{"compound": "Ca2N", "space_group": "R-3m", "method": "PBE0", "cell volume V (hexagonal axes) [Å³]": 217.1, "number of formula units Z": 3}
{"compound": "Y11Ni4Al9", "space_group": "Cmmm", "method": "r²SCAN", "cell volume V [Å³]": 1036, "number of formula units Z": 2}
{"compound": "TiBiO3", "space_group": "Pm-3m", "method": "GGA-PBEsol", "cell volume V (5 atoms) [Å³]": 60.32, "volume per atom [Å³]": 12.06}
{"compound": "TaNbCo6", "space_group": "P4/mmm", "method": "GGA-PBE", "cell volume V [Å³]": 96.24, "number of formula units Z": 1, "volume per atom [Å³]": 12.03}
{"compound": "BiSbAs", "space_group": "P-3m1", "method": "r²SCAN+rVV10", "cell volume V (6 atoms) [Å³]": 174.9}
{"compound": "ZrTaSi", "space_group": "P-62m", "method": "HSE", "cell volume V (Z = 3) [Å³]": 160.3}
{"compound": "Na4SrSe2F2", "space_group": "P4/mmm", "method": "PET-MAD-S 1.6+D3(BJ) (machine-learned potential)", "cell volume V (Z = 1) [Å³]": 234.0}
{"compound": "HfCo7", "space_group": "P4/mmm", "method": "r²SCAN", "cell volume V [Å³]": 94.96, "number of atoms in the cell": 8}
{"compound": "HfZr7C4P", "space_group": "R3m", "method": "GGA-PBEsol", "cell volume V (hexagonal axes, 39 atoms) [Å³]": 654.4, "volume per atom [Å³]": 16.78}
{"compound": "Tl2Hg3Se3S", "space_group": "P-1", "method": "HSE06+D3", "cell volume V [Å³]": 469.6, "number of formula units Z": 2}
{"compound": "AgHg2BSe2S2", "space_group": "Pmn21", "method": "SevenNet-l3i5 (machine-learned potential)", "cell volume V (Z = 2) [Å³]": 374.6}
{"compound": "BaRh2Ir2Si4", "space_group": "C2/m", "method": "SCAN", "cell volume V (18 atoms) [Å³]": 311.6}
{"compound": "MoSiO5", "space_group": "P21", "method": "r²SCAN+rVV10", "cell volume V (70 atoms) [Å³]": 900.2}
{"compound": "Tb7Cu3Te12", "space_group": "P1", "method": "r²SCAN+rVV10", "cell volume V (Z = 1) [Å³]": 676.9, "volume per atom [Å³]": 30.77}
{"compound": "Mg10Mn9FeGe10O40", "space_group": "R-3m", "method": "r²SCAN+U", "cell volume V (hexagonal axes, Z = 3) [Å³]": 2224}
{"compound": "Fe2CoMn3Ni2", "space_group": "R3m", "method": "r²SCAN", "remark": "doubtful", "cell volume V (hexagonal axes, Z = 3) [Å³]": 300.1, "volume per atom [Å³]": 12.50}
{"compound": "orthorhombic FeB4", "method": "r²SCAN", "cell volume V [Å³]": 71.10, "number of formula units Z": 2}
{"compound": "Pd5AuSn3", "space_group": "P63/mcm", "method": "r²SCAN", "cell volume V (Z = 2) [Å³]": 308.7}
{"compound": "Ba2HfSe4", "space_group": "I4/mmm", "method": "r²SCAN+rVV10", "cell volume V [Å³]": 430.9, "number of formula units Z": 2, "volume per atom [Å³]": 30.78}
{"compound": "In3TaSe2", "space_group": "P-6m2", "method": "GGA-PBEsol", "cell volume V [Å³]": 142.7, "number of atoms in the cell": 6}
{"compound": "MgCo2SbO6", "space_group": "R3", "method": "r²SCAN+U", "cell volume V (hexagonal axes, 30 atoms) [Å³]": 309.6}
{"compound": "Fe3CoN", "space_group": "Pm-3m", "method": "r²SCAN", "cell volume V (Z = 1) [Å³]": 53.60}
{"compound": "GaSi2", "space_group": "P-3m1", "method": "PW91", "cell volume V [Å³]": 49.55, "number of formula units Z": 1}
{"compound": "YNiGa", "space_group": "P63/mmc", "method": "HSE", "cell volume V [Å³]": 111.7, "number of atoms in the cell": 6, "volume per atom [Å³]": 18.62}
{"compound": "Sc4AgNi2Cd", "space_group": "R-3m", "method": "HISS", "cell volume V (hexagonal axes, Z = 3) [Å³]": 441.6}
{"compound": "Ta4Mo3Ir", "space_group": "Pmmm", "method": "OFR2", "cell volume V [Å³]": 130.4, "number of atoms in the cell": 8}
{"compound": "ThCoSn", "space_group": "P-62m", "method": "r²SCAN+rVV10", "cell volume V (9 atoms) [Å³]": 186.8, "volume per atom [Å³]": 20.75}
{"compound": "MgPb4Se5", "space_group": "C2/m", "method": "HSE", "cell volume V [Å³]": 552.5, "number of formula units Z": 2, "volume per atom [Å³]": 27.62}
{"compound": "La2Rh4PdBi3", "space_group": "P-4m2", "method": "N12", "cell volume V [Å³]": 216.5, "number of formula units Z": 1, "volume per atom [Å³]": 21.65}
{"compound": "BaPbTi2O6", "space_group": "P4/mmm", "method": "MACE-MPA-0 (machine-learned potential)", "cell volume V [Å³]": 128.5, "number of atoms in the cell": 10}
{"compound": "Nb2WMoSe8", "space_group": "Pmm2", "method": "GFN1-xTB (tight binding)", "cell volume V [Å³]": 220.9, "number of atoms in the cell": 12}
{"compound": "NbO(AsO4)", "space_group": "P4/n", "method": "r²SCAN+rVV10", "cell volume V [Å³]": 171.6, "number of atoms in the cell": 14}